Computed values

We ran r²SCAN+U on Ce2(SeO3)3 in #62 and found that its electron density of states mass is 18 m_e, its effective density of conduction states at 300 K is 1.9e+21 per cm³, its distance to the next conduction band of its spin is 0.00 eV, its distance to the conduction bottom of the other spin is 0.35 eV, its hole density of states mass is 17 m_e and its effective density of valence states at 300 K is 1.8e+21 per cm³.